According to r²SCAN+rVV10, CsGaBr3 (P2_1/c) has a cell volume of 738.4 Å³ and a number of atoms in the cell of 20.

At the CHGNet 0.3.0+D3(BJ) (machine-learned potential) level, In6Ga2Se5S3 (P3m1) shows a unit-cell volume of 421.5 Å³ and a number of atoms in the cell of 16.

At the r²SCAN level, ThIrAl2Si (I4mm) shows a unit cell volume of 188.5 Å³, a number of formula units Z of 2 and a volume per atom of 18.85 Å³.

At the GGA-PBE level, Heusler LuPd2Sn shows a unit cell volume (Z = 4) of 304.5 Å³ and a volume per atom of 19.03 Å³.

According to LDA, Ni2PdCuIn2 (P-6m2) has a cell volume V of 85.58 Å³ and a number of atoms in the cell of 6.

At the r²SCAN+U level, Ag2CoF4 (Pbca) shows a unit-cell volume (Z = 4) of 381.6 Å³.

At the GGA-PBEsol level, Ti4HF7 (P-43m) shows a unit cell volume (12 atoms) of 128.8 Å³.

According to HSE06, half-Heusler TiPdSn has a volume of the conventional unit cell of 232.3 Å³ and a number of atoms in the cell of 12.

According to optB88-vdW, TaNbIr2 (P4/mmm) has a cell volume V of 64.19 Å³, a number of formula units Z of 1 and a volume per atom of 16.05 Å³.

At the r²SCAN level, Sn2Re6Se11 (R-3c) shows a conventional cell volume (hexagonal axes, Z = 6) of 2600 Å³ and a volume per atom of 22.81 Å³.

According to r²SCAN, LaGaSe2 (P2_1/m) has a cell volume V (Z = 2) of 200.2 Å³.

According to r²SCAN, Hf4ZrC4N (Imm2) has a unit cell volume (Z = 2) of 247.8 Å³.

According to GGA-PBEsol, Nb2CoIrPt8 (P-4m2) has a conventional cell volume of 190.5 Å³ and a number of atoms in the cell of 12.

At the r²SCAN level, LiMgCdF6 (P4_2nm) shows a unit cell volume (Z = 2) of 213.1 Å³.

At the PET-OMAD-S (machine-learned potential) level, alpha-tellurium dioxide shows a cell volume V of 174.1 Å³ and a number of formula units Z of 4.

According to r²SCAN, SmIrBi (P-62m) has a unit cell volume of 207.9 Å³ and a number of formula units Z of 3.

At the r²SCAN level, Ca2Pd2Ga (C2/c) shows a cell volume of 426.6 Å³ and a number of formula units Z of 4.

At the PET-OMat-S (machine-learned potential) level, PbGe (F-43m) shows a unit cell volume of 268.0 Å³ and a number of formula units Z of 4.

At the r²SCAN+rVV10 level, Cs4HgS2 (R-3m) shows a cell volume V (hexagonal axes) of 827.8 Å³, a number of atoms in the cell of 21 and a volume per atom of 39.42 Å³.

At the r²SCAN level, KLiS2O7 (P1) shows a cell volume V (11 atoms) of 168.6 Å³.

At the r²SCAN level, Zr3TiO8 (Fmm2) shows a volume of the conventional unit cell (48 atoms) of 531.8 Å³.

At the r²SCAN level, SmTlSe2 (R-3m) shows a conventional cell volume (hexagonal axes) of 365.5 Å³ and a number of atoms in the cell of 12.

At the r²SCAN+rVV10 level, tin disulfide (Pnma) shows a cell volume V of 824.4 Å³ and a number of atoms in the cell of 36.

At the HSE06 level, GaAl3As4 (Pmn2_1) shows a cell volume of 367.2 Å³ and a number of formula units Z of 2.